First-principles data

crystal & space group & theory & result \\
\hline
Ca2TiF6 & I4/mmm & r²SCAN+U & unit cell volume (18 atoms) 229.1 Å³; volume per atom 12.73 Å³ \\
Ga3AlP4 & R3m, No. 160 & PET-MAD-S 1.6 (machine-learned potential) & unit cell volume (hexagonal axes) 487.1 Å³; number of atoms in the cell 24 \\
Ba2ZrTiO6 & P4/mmm, No. 123 & PBEsol+D3(BJ) & unit cell volume (10 atoms) 132.9 Å³ \\
In2O & Pn-3m, No. 224 & PET-MAD-S 1.6 (machine-learned potential) & unit cell volume (6 atoms) 123.9 Å³; volume per atom 20.65 Å³ \\